alpha-Ga₂O₃, N atom occupying an O lattice site (N_{O}) by r2SCAN with HSE06 band edges -> E_ZPL (hole capture, initial charge -1) 2.32 eV, reorganisation energy λ for hole capture by a centre of charge -1 1.06 eV, mean phonon energy ħω for hole capture at q = -1 52 meV, lower bound on the Huang–Rhys factor S for hole capture in charge state -1 20.4, classical barrier height Eb for nonradiative h⁺ capture at q = -1 0.37 eV, PL band maximum ħω_max for radiative capture of a VBM hole in charge state -1 1.26 eV
Ge(TeO₃)₂ (space group P2₁/c, monoclinic), native Te interstitial (Teᵢ) by r2SCAN with HSE06 band edges (remark: further charges may be stable) -> zero-phonon line (ZPL) for electron capture at q = +1 2.72 eV, lattice relaxation energy for electron capture by the +1 charge state 0.66 eV, ⟨ħω⟩ (e⁻ capture, initial q = +1) 43 meV, S (Huang–Rhys, lower bound) for e⁻ capture at q = +1 15.2, classical electron capture barrier ΔEb (initial charge +1) 1.63 eV, peak emission energy Eem for electron capture at charge +1 (if radiative) 2.07 eV
ZnO, Co atom occupying a Zn lattice site (Co_{Zn}) by HSE06 -> zero-phonon line (ZPL) for electron capture at q = +1 1.54 eV, lattice relaxation energy for electron capture by the +1 charge state 0.93 eV, ⟨ħω⟩ (e⁻ capture, initial q = +1) 74 meV, S (Huang–Rhys, lower bound) for e⁻ capture at q = +1 12.5, classical electron capture barrier ΔEb (initial charge +1) 0.10 eV
cubic perovskite CsCaF₃, native Ca interstitial (Caᵢ) by r2SCAN with HSE06 band edges -> E_ZPL (hole capture, initial charge +1) 7.72 eV, reorganisation energy λ for hole capture by a centre of charge +1 1.59 eV, mean phonon energy ħω for hole capture at q = +1 31 meV, lower bound on the Huang–Rhys factor S for hole capture in charge state +1 51.0, classical barrier height Eb for nonradiative h⁺ capture at q = +1 5.92 eV, PL band maximum ħω_max for radiative capture of a VBM hole in charge state +1 6.13 eV
Sr₂ZrO₄ (space group Pbam, orthorhombic), native Sr interstitial (Srᵢ) by r2SCAN with HSE06 band edges (remark: further charges may be stable) -> E_ZPL (hole capture, initial charge +1) 4.09 eV, reorganisation energy λ for hole capture by a centre of charge +1 1.51 eV, mean phonon energy ħω for hole capture at q = +1 45 meV, classical barrier height Eb for nonradiative h⁺ capture at q = +1 1.10 eV, PL band maximum ħω_max for radiative capture of a VBM hole in charge state +1 2.58 eV, PL band width W(300 K) for hole capture by the +1 state 0.73 eV
RbNaS (space group P4/nmm, tetragonal), Rb vacancy defect (v_{Rb}) by r2SCAN+rVV10 with HSE06 band edges (remark: further charges may be stable) -> zero-phonon line (ZPL) for electron capture at q = 0 2.70 eV, lattice relaxation energy for electron capture by the 0 charge state 0.56 eV, ⟨ħω⟩ (e⁻ capture, initial q = 0) 23 meV, S (Huang–Rhys, lower bound) for e⁻ capture at q = 0 24.7, classical electron capture barrier ΔEb (initial charge 0) 2.02 eV, peak emission energy Eem for electron capture at charge 0 (if radiative) 2.13 eV
CaZr(SO4)3 (space group R3c), N on O's site, site 18b at 0.19 0.45 0.32 by r2SCAN with HSE06 band edges -> zero-phonon line (ZPL) for electron capture at q = 0 3.46 eV, lattice relaxation energy for electron capture by the 0 charge state 1.58 eV, ⟨ħω⟩ (e⁻ capture, initial q = 0) 82 meV, S (Huang–Rhys, lower bound) for e⁻ capture at q = 0 19.3, classical electron capture barrier ΔEb (initial charge 0) 0.56 eV, peak emission energy Eem for electron capture at charge 0 (if radiative) 1.88 eV
2H-GaS, F atom occupying a S lattice site (F_{S}) by r2SCAN+rVV10 with HSE06 band edges -> E_ZPL (hole capture, initial charge 0) 1.21 eV, reorganisation energy λ for hole capture by a centre of charge 0 0.60 eV, mean phonon energy ħω for hole capture at q = 0 24 meV, lower bound on the Huang–Rhys factor S for hole capture in charge state 0 24.6, classical barrier height Eb for nonradiative h⁺ capture at q = 0 0.16 eV, PL band maximum ħω_max for radiative capture of a VBM hole in charge state 0 0.62 eV
orthorhombic Y₂TiO₅ (space group Pnma, orthorhombic), Mg atom occupying an Y lattice site (Mg_{Y}), site 4c at 0.12 0.25 0.22 by r2SCAN with HSE06 band edges -> zero-phonon line (ZPL) for electron capture at q = 0 3.94 eV, lattice relaxation energy for electron capture by the 0 charge state 1.07 eV, ⟨ħω⟩ (e⁻ capture, initial q = 0) 66 meV, S (Huang–Rhys, lower bound) for e⁻ capture at q = 0 16.3, classical electron capture barrier ΔEb (initial charge 0) 1.91 eV, peak emission energy Eem for electron capture at charge 0 (if radiative) 2.87 eV
SrBi2O6 (space group P-31m), O vacancy by r2SCAN with HSE06 band edges -> E_ZPL (hole capture, initial charge +1) 1.65 eV, mean phonon energy ħω for hole capture at q = +1 43 meV, classical barrier height Eb for nonradiative h⁺ capture at q = +1 0.20 eV
monoclinic ZrO2 (space group P21/c), interstitial W by HSE06 (remark: further charges may be stable) -> zero-phonon line (ZPL) for electron capture at q = +4 2.74 eV, peak emission energy Eem for electron capture at charge +4 (if radiative) 1.64 eV
CuAu-ordered Ga₀.₅Al₀.₅As, As-on-Al antisite defect (As_{Al}) by HSE06 -> E_ZPL (hole capture, initial charge 0) 1.05 eV, reorganisation energy λ for hole capture by a centre of charge 0 0.15 eV, mean phonon energy ħω for hole capture at q = 0 28 meV, lower bound on the Huang–Rhys factor S for hole capture in charge state 0 5.2, classical barrier height Eb for nonradiative h⁺ capture at q = 0 1.41 eV, PL band maximum ħω_max for radiative capture of a VBM hole in charge state 0 0.91 eV
Cu₂HgSiTe₂S₂ (space group C2, monoclinic), Fe atom occupying a Cu lattice site (Fe_{Cu}) by r2SCAN with HSE06 band edges -> E_ZPL (hole capture, initial charge 0) 0.82 eV, reorganisation energy λ for hole capture by a centre of charge 0 0.12 eV, PL band maximum ħω_max for radiative capture of a VBM hole in charge state 0 0.70 eV, PL band width W(300 K) for hole capture by the 0 state 0.19 eV
Aurivillius-phase SrBi₂Ta₂O₉ (space group Cmc2₁, orthorhombic), W atom occupying a Ta lattice site (W_{Ta}) by HSE06 (remark: further charges may be stable) -> E_ZPL (hole capture, initial charge 0) 3.11 eV, reorganisation energy λ for hole capture by a centre of charge 0 0.87 eV, mean phonon energy ħω for hole capture at q = 0 91 meV, lower bound on the Huang–Rhys factor S for hole capture in charge state 0 9.5, PL band maximum ħω_max for radiative capture of a VBM hole in charge state 0 2.24 eV
ZrP₂O₇ (space group Pnnm, orthorhombic), N atom occupying an O lattice site (N_{O}), site 2c at 0 0.5 0 by r2SCAN with HSE06 band edges (remark: The perfect crystal gains by a distortion that a defect or a carrier set off in another calculation, so it is probably unstable at 0 K, and these numbers are for the undistorted form) -> zero-phonon line (ZPL) for electron capture at q = 0 3.86 eV, lattice relaxation energy for electron capture by the 0 charge state 1.41 eV, ⟨ħω⟩ (e⁻ capture, initial q = 0) 100 meV, S (Huang–Rhys, lower bound) for e⁻ capture at q = 0 14.1, classical electron capture barrier ΔEb (initial charge 0) 1.06 eV, peak emission energy Eem for electron capture at charge 0 (if radiative) 2.45 eV
SrTiO₃ (space group P4mm, tetragonal), Ti vacancy defect (v_{Ti}) by r2SCAN with HSE06 band edges (remark: further charges may be stable; By its imaginary polar vibration the perfect crystal would distort at 0 K, and these numbers are for the undistorted form) -> zero-phonon line (ZPL) for electron capture at q = +1 2.34 eV, lattice relaxation energy for electron capture by the +1 charge state 1.13 eV, ⟨ħω⟩ (e⁻ capture, initial q = +1) 95 meV, S (Huang–Rhys, lower bound) for e⁻ capture at q = +1 12.0, classical electron capture barrier ΔEb (initial charge +1) 0.32 eV, peak emission energy Eem for electron capture at charge +1 (if radiative) 1.21 eV
C₈H₄F₃N (space group P2₁/c, monoclinic), H vacancy defect (v_{H}), site 4e at 0.1 0.15 0.89 by r2SCAN+rVV10 with HSE06 band edges -> zero-phonon line (ZPL) for electron capture at q = +1 2.41 eV, lattice relaxation energy for electron capture by the +1 charge state 0.30 eV, ⟨ħω⟩ (e⁻ capture, initial q = +1) 171 meV, classical electron capture barrier ΔEb (initial charge +1) 3.65 eV, peak emission energy Eem for electron capture at charge +1 (if radiative) 2.11 eV, emission linewidth at 300 K for electron capture by the +1 charge state 0.54 eV
BaTe (space group P63/mmc), Na on Ba's site by r2SCAN+rVV10 with HSE06 band edges (remark: further charges may be stable) -> zero-phonon line (ZPL) for electron capture at q = 0 1.81 eV, lattice relaxation energy for electron capture by the 0 charge state 0.35 eV, ⟨ħω⟩ (e⁻ capture, initial q = 0) 13 meV, S (Huang–Rhys, lower bound) for e⁻ capture at q = 0 26.6, classical electron capture barrier ΔEb (initial charge 0) 1.51 eV, peak emission energy Eem for electron capture at charge 0 (if radiative) 1.46 eV
MgAl₂O₄ (space group Cmcm, orthorhombic), N atom occupying an O lattice site (N_{O}), site 4a at 0 0 0 by r2SCAN with HSE06 band edges (remark: further charges may be stable) -> zero-phonon line (ZPL) for electron capture at q = 0 4.69 eV, lattice relaxation energy for electron capture by the 0 charge state 1.65 eV, ⟨ħω⟩ (e⁻ capture, initial q = 0) 79 meV, S (Huang–Rhys, lower bound) for e⁻ capture at q = 0 20.8, peak emission energy Eem for electron capture at charge 0 (if radiative) 3.03 eV
GaSe₂ (space group P1, triclinic), Sb atom occupying a Se lattice site (Sb_{Se}), site 1a at 0.4 0.49 0.43 by r2SCAN+rVV10 with HSE06 band edges -> E_ZPL (hole capture, initial charge -1) 1.00 eV, reorganisation energy λ for hole capture by a centre of charge -1 0.36 eV, mean phonon energy ħω for hole capture at q = -1 18 meV, lower bound on the Huang–Rhys factor S for hole capture in charge state -1 20.6, classical barrier height Eb for nonradiative h⁺ capture at q = -1 0.28 eV, PL band maximum ħω_max for radiative capture of a VBM hole in charge state -1 0.64 eV
MgCd7Te8 (space group F-43m), F on Te's site, site 16e at 0.12 0.12 0.12 by r2SCAN+rVV10 with HSE06 band edges -> zero-phonon line (ZPL) for electron capture at q = 0 0.95 eV, lattice relaxation energy for electron capture by the 0 charge state 0.76 eV, ⟨ħω⟩ (e⁻ capture, initial q = 0) 10 meV, S (Huang–Rhys, lower bound) for e⁻ capture at q = 0 76.4, classical electron capture barrier ΔEb (initial charge 0) 0.01 eV
LaAsO₄ (space group I4₁/a, tetragonal), O vacancy defect (v_{O}) by r2SCAN with HSE06 band edges (remark: further charges may be stable) -> zero-phonon line (ZPL) for electron capture at q = +2 3.32 eV, classical electron capture barrier ΔEb (initial charge +2) 0.05 eV
K₂TeO₃ (space group P3̄, trigonal), Te-on-K antisite defect (Te_{K}), site 1b at 0 0 0.5 by r2SCAN with HSE06 band edges -> zero-phonon line (ZPL) for electron capture at q = 0 2.52 eV, lattice relaxation energy for electron capture by the 0 charge state 1.48 eV, ⟨ħω⟩ (e⁻ capture, initial q = 0) 34 meV, classical electron capture barrier ΔEb (initial charge 0) 0.18 eV, peak emission energy Eem for electron capture at charge 0 (if radiative) 1.04 eV, emission linewidth at 300 K for electron capture by the 0 charge state 0.69 eV
RbHfF₅ (space group Cmce, orthorhombic), Al atom occupying a Hf lattice site (Al_{Hf}) by r2SCAN with HSE06 band edges -> zero-phonon line (ZPL) for electron capture at q = 0 6.09 eV, lattice relaxation energy for electron capture by the 0 charge state 2.43 eV, ⟨ħω⟩ (e⁻ capture, initial q = 0) 62 meV, S (Huang–Rhys, lower bound) for e⁻ capture at q = 0 39.4, classical electron capture barrier ΔEb (initial charge 0) 1.38 eV, peak emission energy Eem for electron capture at charge 0 (if radiative) 3.66 eV